DFT results

crystal, space group, system, method, average volume per atom [Å3/atom]
Na2PbCl4, Cmmm, -, PET-OMAD-S (machine-learned potential), 27
Ta3W3Mo, R3m, -, EAM (force field), 17
MnZrO3, R3c, -, r2SCANh, 12
ordered Sn0.75Si0.25SSe, P2/m, (100) in-plane biaxial strain of -0.75%, rev-vdW-DF2, 24